CaSn₂O₅ (space group C2/c) was studied in r2SCAN meta-GGA, where its mean atomic volume equals 14 Å^3/atom.
A Li_Cd center in CdSe (space group P6₃mc) (2b site (1/3, 2/3, 0.25)) was studied in r2SCAN+rVV10 with HSE06 band edges (remark: further charges may be stable), where its number of singly occupied orbitals in the 0 charge state equals 1 and its number of singly occupied orbitals in the -1 charge state equals 0.00.
amorphous Zr₀.₆₉Si₀.₂₆Hf₀.₀₅O₂ was studied in r2SCAN with HSE06's shift (remark: a learned potential made the glass), where its calculated optical band gap E_g from the Tauc plot equals 5.25 eV and its n (λ = 633 nm) equals 1.989.
Te vacancy in Mg3Te2Se (space group Cc) (site 4a at 0.39 0.25 0.64, in the growth that favours it most) was studied in r2SCAN+rVV10 with HSE06 band edges (remark: further charges may be stable), where its defect formation enthalpy with the Fermi energy at midgap equals 1.86 eV.
TcCCl₇ (space group P1̄) was studied in r2SCAN+rVV10 (remark: the magnetic order is undecided), where its largest atom-resolved magnetic moment equals 1.46 μB, its μ_0M_s equals 0.11 T and its magnetic energy difference ΔE = E_other − E_FM (lowest-energy other order) equals 0.0 meV per magnetic atom.
Within r2SCAN shifted to the HSE06 gap, LiInF₄ (space group Pbcn) is found to have a direct absorption edge (α = 1 μm⁻¹) of 6.77 eV, a calculated absorption threshold measured from the band-gap energy of 0.14 eV, a direct absorption edge (α = 10 μm⁻¹) of 7.72 eV, a direct contribution to the absorption coefficient at 589 nm of 0.00 per μm and a η_max of an ideal 0.5 μm thick solar cell (direct transitions only) of 0.0 %.
C₁₅H₁₂O₂ (space group P2₁) was studied in r2SCAN+rVV10, where its n-type DOS effective mass equals 2.5 m_e, its CB effective density of states at 300 K equals 9.6e+19 per cm³, its energy separation between the two lowest conduction bands equals 0.06 eV, its effective mass (holes) equals 8.3 m_e, its hole DOS mass m_dh equals 11 m_e and its N_V (300 K) equals 9.3e+20 per cm³.
Within r2SCAN meta-GGA, SrCaGe₂N₄ (space group I4̄) is found to have a stiffness matrix element C11 of 288 GPa, a stiffness matrix element C12 of 75.5 GPa, a stiffness matrix element C13 of 90.8 GPa, a stiffness matrix element C33 of 119 GPa, a stiffness matrix element C44 of 82.0 GPa and a stiffness matrix element C66 of 35.9 GPa.
The (011) surface plane of KPO₃NH₃ (space group P2₁/c) (O-terminated, with OH beneath) was studied in r2SCAN meta-GGA, where its energy of filled surface states above the top of the valence band equals 0.72 eV, its depth of empty surface states below the conduction band minimum equals 0.27 eV and its average surface stress (f_xx + f_yy)/2 (positive in tension) equals 0.1 N/m.
Within PET-OMAD-S (machine-learned potential), TaNb2Mo5C8 (space group Pm) is found to have a polycrystalline shear wave velocity of 4.467 km/s and a Debye temperature Θ_D from the average sound velocity of 672.4 K.
Ba₃SnO₄ (space group I4/mmm) was studied in PET-MAD-S 1.6 (machine-learned potential), where its mean atomic volume equals 20 Å^3/atom.
CrAsSe (space group Pca2₁) was studied in r2SCAN meta-GGA, where its mean atomic volume equals 19 Å^3/atom.